- Y6ZnAg [I4/mmm]: DFT-HSE06 bulk modulus B 44 GPa
- Li3CeNp2Se6 [C2/m]: DFT-HSE06 calculated Eg (direct) 1.74 eV
- PaHCl6 [P-1]: r2SCAN with spin–orbit coupling valence-band spin splitting 0.00 meV, valence-band linear Rashba/Dresselhaus spin-splitting coefficient 0.00 eV Å, spin splitting of the conduction band 0.00 meV, spin-splitting strength α in the conduction band 0.00 eV Å
- FeNiIr4Ga2 [P4/mmm]: DFT-r2SCAN density of states at the Fermi level 0.63 per eV per atom
- Ra2P2S6 [P21/c]: r2SCAN+rVV10 distance between the nearest phosphorus and sulfur atoms 2.02 Å, distance between the nearest radium and sulfur atoms 3.34 Å
- cubic ZnSe(111)A/trigonal AgScSe2(0001) interface: r2SCAN+rVV10 shortest film–substrate distance 2.57 Å
- RhTi2S4 [C2/m]: DFT-r2SCAN real part of the dielectric function at 633 nm 0.10, imaginary part of the dielectric function at 633 nm 13
- ZrInGa2 [P4/mmm]: DFT-r2SCAN 450 nm reflectance 60 %, 550 nm reflectance 60 %, 633 nm reflectance 60 %, 650 nm reflectance 61 %
- Pt2Zn3 [Fdd2]: DFT-r2SCAN real part of the dielectric function at 633 nm -3.7, imaginary part of the dielectric function at 633 nm 16
- Se2S [P21], at 8 GPa: rev-vdW-DF2 (remark: doubtful) directional harmonic mean hole mass ⟨1/mh*⟩⁻¹ 0.171 m0
- C2Cl4N3P [Cmcm]: r2SCAN+rVV10 calculated E_gap 3.93 eV
- Sn3TeSe5 [R3], keeping the Pt3TeSe5 lattice: rVV10 lowest zone-center optical phonon frequency (negative if imaginary) 65.49 cm-1
- LaNiPtGa2 [P4/nmm]: DFT-r2SCAN ρλ figure of merit along the worst transport axis 32.3 ×10⁻¹⁶ Ω m²
- Ba2Ca2P2O [I4/mmm]: r2SCAN with spin–orbit coupling (remark: The undoped crystal's own electrons and holes change the coefficient by 10 μV/K or more up to 10¹⁸ per cm³ at 900 K, and the second set's often at heavier doping and lower temperature too. Those values hang on the gap, and on giving electrons and holes the same relaxation time. r2SCAN usually makes a gap too narrow. HSE06 gives these bands a gap of 1.09 eV) undoped Seebeck coefficient at 600 K in the density-of-states scattering model -391 μV/K, undoped Seebeck coefficient at 900 K in the density-of-states scattering model -327 μV/K
- Ba3SrGe2O6 [P-3m1]: SevenNet-0 (machine-learned potential) formation enthalpy -2.37 eV/atom
- Dy5Mg24 [I-43m]: DFT-r2SCAN nearest-neighbour Mg–Mg distance 2.86 Å, distance between the nearest dysprosium and magnesium atoms 3.23 Å